We ran r2SCAN on a (0001) slab of Hf9Si8N16 in P-31m, no. 162 (remark: on the second side of (0001), O next to Si, H to N) and found that its energy of H2O's fragments side by side in r2SCAN is -0.87 eV.